{"compound": "diamond cubic Si", "space_group": "Fd-3m", "system": "complex of Al at a substitutional site and Te at a substitutional site", "method": "DFT-r2SCAN", "binding energy (positive if they attract) (Al_Si(-1) + Te_Si(+2) → Al_Si–Te_Si(+1)) [eV]": 1.29, "binding energy (positive if they attract) (Al_Si(-1) + Te_Si(+1) → Al_Si–Te_Si(0)) [eV]": 0.97}
{"compound": "rhombohedral AlLaO3", "space_group": "R-3c", "system": "complex of Hf incorporated on the Al sublattice and a vacancy on the O sublattice", "method": "PBE0", "binding energy (positive if they attract) (Hf_Al(+1) + v_O(+2) → Hf_Al–v_O(+3)) [eV]": -1.04, "binding energy (positive if they attract) (Hf_Al(+1) + v_O(+1) → Hf_Al–v_O(+2)) [eV]": -0.36, "binding energy (positive if they attract) (Hf_Al(+1) + v_O(0) → Hf_Al–v_O(+1)) [eV]": 0.08}
{"compound": "ZrSiO4", "space_group": "I41/amd", "system": "Al on Si's site next to La on Zr's site", "method": "DFT-HSE06", "binding energy (positive if they attract) (Fermi level at mid-gap) [eV]": -0.43, "binding energy (positive if they attract) (Fermi level at the host's own trapped electron's level) [eV]": -0.43, "binding energy (positive if they attract) (between neutral defects) [eV]": 0.14}
{"compound": "indium gallium zinc oxide (InGaZnO4)", "space_group": "P2/m", "system": "complex of a Ga-on-Zn antisite defect and W incorporated on the In sublattice, ordered alloy structure", "method": "DFT-r2SCAN", "remark": "Ga_Zn–W_In(+4) may not be converged; W_In(+3) may not be converged", "binding energy (positive if they attract) (Ga_Zn(+1) + W_In(+3) → Ga_Zn–W_In(+4)) [eV]": -0.76}
{"compound": "HfO2", "space_group": "Pca21", "system": "F on O's site next to interstitial H", "method": "DFT-HSE06", "binding energy (positive if they attract) (Fermi level at the host's own trapped hole's level) [eV]": -0.10, "binding energy (positive if they attract) (Fermi level at mid-gap) [eV]": -0.10, "binding energy (positive if they attract) (between neutral defects) [eV]": 3.39}
{"compound": "α-quartz GeO2", "space_group": "P3121", "system": "Hf on Ge's site next to Hf on Ge's site", "method": "DFT-HSE06", "binding energy (positive if they attract) (Hf_Ge(0) + Hf_Ge(+1) → Hf_Ge–Hf_Ge(+1)) [eV]": 0.49, "binding energy (positive if they attract) (Hf_Ge(0) + Hf_Ge(0) → Hf_Ge–Hf_Ge(0)) [eV]": -0.15}
{"compound": "monoclinic ZrO2", "space_group": "P21/c", "system": "Mg on Zr's site next to Ta on Zr's site", "method": "DFT-HSE06", "binding energy (positive if they attract) (Mg_Zr(-2) + Ta_Zr(+1) → Mg_Zr–Ta_Zr(-1)) [eV]": 0.51, "binding energy (positive if they attract) (Mg_Zr(-2) + Ta_Zr(0) → Mg_Zr–Ta_Zr(-2)) [eV]": 0.11}
{"compound": "hexagonal La2O3", "system": "complex of Sr incorporated on the La sublattice and Sr incorporated on the La sublattice", "method": "DFT-HSE06", "binding energy (positive if they attract) (Sr_La(-1) + Sr_La(-1) → Sr_La–Sr_La(-2)) [eV]": -0.09}
{"compound": "bixbyite In2O3", "space_group": "Ia-3", "system": "complex of F incorporated on the O sublattice and F incorporated on the O sublattice", "method": "PBE0", "binding energy (positive if they attract) (F_O(+1) + F_O(+1) → F_O–F_O(+2)) [eV]": -0.34}
{"compound": "ordered Hf0.5Zr0.5O2", "space_group": "Pc", "system": "complex of La incorporated on the Zr sublattice and Ti incorporated on the Hf sublattice, ordered alloy structure", "method": "DFT-HSE06", "remark": "the host may rearrange around La_Zr–Ti_Hf(+1)", "binding energy (positive if they attract) (La_Zr(0) + Ti_Hf(+1) → La_Zr–Ti_Hf(+1)) [eV]": 0.44}
{"compound": "hexagonal GaN", "system": "complex of O incorporated on the N sublattice and O incorporated on the N sublattice", "method": "DFT-HSE06", "binding energy (positive if they attract) (O_N(+1) + O_N(+1) → O_N–O_N(+2)) [eV]": -0.46, "binding energy (positive if they attract) (O_N(+1) + O_N(+1) + 2 e⁻ → O_N–O_N(0)) [eV]": -0.28}
{"compound": "cubic BN", "system": "complex of Mg incorporated on the B sublattice and Si incorporated on the B sublattice", "method": "DFT-HSE06", "binding energy (positive if they attract) (Fermi level at the valence band's top) [eV]": 0.24, "binding energy (positive if they attract) (Fermi level at mid-gap) [eV]": 0.78, "binding energy (positive if they attract) (Fermi level at the conduction band's bottom) [eV]": 0.65, "binding energy (positive if they attract) (between neutral defects) [eV]": 5.92}
{"compound": "diamond-cubic Ge", "space_group": "Fd-3m", "system": "complex of S at a substitutional site and F at an interstitial site", "method": "DFT-r2SCAN", "binding energy (positive if they attract) (S_Ge(+2) + F_i(-1) → S_Ge–F_i(+1)) [eV]": 1.13, "binding energy (positive if they attract) (S_Ge(0) + F_i(-1) → S_Ge–F_i(-1)) [eV]": 0.36}
{"compound": "β-Ga2O3", "space_group": "C2/m", "system": "N on O's site next to a vacancy of O", "method": "DFT-HSE06", "binding energy (positive if they attract) (Fermi level at the host's own trapped hole's level) [eV]": -2.92, "binding energy (positive if they attract) (Fermi level at mid-gap) [eV]": 0.78, "binding energy (positive if they attract) (Fermi level at the conduction band's bottom) [eV]": 0.28, "binding energy (positive if they attract) (between neutral defects) [eV]": 0.67}
{"compound": "zinc blende GaAs", "system": "complex of Mg incorporated on the Ga sublattice and Mg incorporated on the Ga sublattice", "method": "DFT-HSE06", "binding energy (positive if they attract) (Fermi level at the valence band's top) [eV]": -0.28, "binding energy (positive if they attract) (Fermi level at mid-gap) [eV]": -0.28, "binding energy (positive if they attract) (Fermi level at the conduction band's bottom) [eV]": -0.28, "binding energy (positive if they attract) (between neutral defects) [eV]": -0.28}
{"compound": "α-Al2O3", "space_group": "R-3c", "system": "Ga on Al's site next to a vacancy of O", "method": "DFT-r2SCAN", "remark": "some electrons of Ga_Al(-2) may be the host's own", "binding energy (positive if they attract) (Ga_Al(-2) + v_O(0) → Ga_Al–v_O(-2)) [eV]": 1.86}
{"compound": "4H-SiC", "system": "complex of Sc incorporated on the Si sublattice and a Si-on-C antisite defect", "method": "DFT-HSE06", "binding energy (positive if they attract) (Sc_Si(0) + Si_C(+1) + 2 h⁺ → Sc_Si–Si_C(+3)) [eV]": 3.09, "binding energy (positive if they attract) (Sc_Si(0) + Si_C(+1) → Sc_Si–Si_C(+1)) [eV]": 1.30, "binding energy (positive if they attract) (Sc_Si(0) + Si_C(0) → Sc_Si–Si_C(0)) [eV]": 0.69, "binding energy (positive if they attract) (Sc_Si(-1) + Si_C(0) → Sc_Si–Si_C(-1)) [eV]": -0.26}
{"compound": "B4 ZnO", "system": "complex of Cl incorporated on the O sublattice and Na incorporated on the Zn sublattice", "method": "PBE0", "remark": "a level of Na_Zn may be missing", "binding energy (positive if they attract) (Cl_O(+1) + Na_Zn(-1) → Cl_O–Na_Zn(0)) [eV]": 0.68}
{"compound": "rutile SnO2", "space_group": "P4_2/mnm", "system": "complex of F incorporated on the O sublattice and N incorporated on the O sublattice", "method": "PBE0", "remark": "F_O–N_O(+6) can rearrange into a lower defect; F_O–N_O(+6) may not be converged; the host may rearrange around F_O–N_O(+6); N_O(+5) can rearrange into a lower defect; N_O(+5) may not be converged; the host may rearrange around N_O(+5)", "binding energy (positive if they attract) (F_O(+1) + N_O(+5) → F_O–N_O(+6)) [eV]": -1.12}
{"compound": "sinoite (Si2N2O)", "system": "complex of Al incorporated on the Si sublattice and a N-on-O antisite defect", "method": "DFT-r2SCAN", "binding energy (positive if they attract) (Al_Si(0) + N_O(0) → Al_Si–N_O(0)) [eV]": 0.21, "binding energy (positive if they attract) (Al_Si(-1) + N_O(0) → Al_Si–N_O(-1)) [eV]": -0.33, "binding energy (positive if they attract) (Al_Si(-1) + N_O(-1) → Al_Si–N_O(-2)) [eV]": -1.68}
{"compound": "periclase (MgO)", "system": "complex of F incorporated on the O sublattice and N incorporated on the O sublattice", "method": "DFT-HSE06", "remark": "F_O–N_O(+4) may not be converged; N_O(+4) may not be converged", "binding energy (positive if they attract) (Fermi level at the valence band's top) [eV]": -1.01}
{"compound": "beta-Si3N4", "system": "complex of C incorporated on the Si sublattice and a vacancy on the Si sublattice", "method": "DFT-HSE06", "remark": "the host may rearrange around C_Si–v_Si(-2); C_Si–v_Si can rearrange into a lower defect; v_Si can rearrange into a lower defect", "binding energy (positive if they attract) (Fermi level at mid-gap) [eV]": 1.41}
{"compound": "cubic AlAs", "system": "complex of Be incorporated on the Al sublattice and Si incorporated on the Al sublattice", "method": "DFT-r2SCAN", "binding energy (positive if they attract) (Be_Al(-1) + Si_Al(+1) → Be_Al–Si_Al(0)) [eV]": 0.36}
{"compound": "α-quartz SiO2", "space_group": "P3221", "system": "As on Si's site next to interstitial H", "method": "DFT-r2SCAN", "remark": "As_Si–H_i(+2) is lower with its parts further apart", "binding energy (positive if they attract) (As_Si(+1) + H_i(+1) → As_Si–H_i(+2)) [eV]": -1.39}
{"compound": "bixbyite Y2O3", "system": "complex of Ca incorporated on the Y sublattice and Ge incorporated on the Y sublattice", "method": "DFT-HSE06", "remark": "some electrons of Ca_Y–Ge_Y(-4) may be the host's own; some electrons of Ge_Y(-3) may be the host's own", "binding energy (positive if they attract) (Fermi level at the conduction band's bottom) [eV]": -0.64}
{"compound": "cubic diamond (C)", "system": "complex of P at a substitutional site and a native C interstitial", "method": "DFT-HSE06", "binding energy (positive if they attract) (P_C(+1) + C_i(+1) → P_C–C_i(+2)) [eV]": -0.03}
{"compound": "fluorite CaF2", "system": "complex of Y incorporated on the Ca sublattice and a native F interstitial", "method": "DFT-r2SCAN", "binding energy (positive if they attract) (Y_Ca(+1) + F_i(0) → Y_Ca–F_i(+1)) [eV]": 0.02, "binding energy (positive if they attract) (Y_Ca(+1) + F_i(-1) → Y_Ca–F_i(0)) [eV]": 0.63}
{"compound": "2H-MoS2", "space_group": "P63/mmc", "system": "F on S's site next to Ti on Mo's site", "method": "DFT-HSE06", "binding energy (positive if they attract) (between neutral defects) [eV]": 1.59}
{"compound": "cubic Sc2O3", "space_group": "Ia-3", "system": "Si on Sc's site next to Si on Sc's site", "method": "DFT-HSE06", "remark": "the host may rearrange around Si_Sc–Si_Sc(+4)", "binding energy (positive if they attract) (Fermi level at the host's own trapped hole's level) [eV]": 0.89}